Crystal  Space group  System  Functional  Result
IrScMnO₆  P-31c, trigonal  -  r2SCAN+U  logarithmic derivative of the magnetic moment with respect to volume 2.10; bulk modulus −V(∂P/∂V) 160 GPa
CoHf₆Si₂  P-62m, hexagonal  -  r²SCAN  bare conduction-electron plasma energy Ep 3.71 eV; smallest principal value of unscreened ħω_p 2.43 eV; energy of the lowest-lying plasmon 18.51 eV; solar absorptivity of the opaque material 44 %; luminous transmittance T_lum for a 10 nm thin film 24 %; hyperbolic bandwidth 0.00 eV
ZrPd14Au  P4/mmm  -  r²SCAN  Zr-4d N(EF) per eV per Zr atom 0.14; Pd-4d N(EF) per eV per Pd atom 1.11; Au-5d N(EF) per eV per Au atom 0.18
CoBa₃Sb₂O₉  P-3m1, trigonal  -  r2SCAN+U  magnitude of CQ(Sb) 66.0 MHz; highest pure quadrupole resonance frequency of antimony 19.8 MHz
FeNaKSi₄O₁₀ (010) surface  P-1, triclinic  terminated by O (out of 3 O) over Si, 2 O (out of 3 O) and KO₂  r2SCAN+U  mean tensile surface stress (τ11 + τ22)/2 0.4 N/m
Tl₂GaZr  I4/mmm, tetragonal  -  HSE  lowest zone-center optical phonon frequency (negative if imaginary) 48.47 cm^-1
PtGd₂BaO₅  P4/mbm, tetragonal  T = 300 K  r²SCAN  κL along a in a single 100 nm grain 2.3 W m-1 K-1; b-axis lattice thermal conductivity of a single 100 nm grain 2.3 W m-1 K-1; grain-interior phonon thermal conductivity parallel to c at 100 nm grain size 3.0 W m-1 K-1
Mn₂GaLiO₆  R3, rhombohedral  N on the O site (N_O) (site 1 of 2), 8.33% N-doped  PBEsol+DMFT  largest local d moment surviving at long times in the paramagnet 2.956 μ_B; maximum short-time (τ = 0) d-shell moment 3.160 μ_B